Calculated properties

| compound | symmetry | functional | magnetization M [μB/atom] |
|---|---|---|---|
| orthorhombic Zr3AgHg2 | Cmmm | r²SCAN | 0.00 |
| tetragonal VSiTe | P4/nmm | r²SCAN+rVV10 | 0.00 |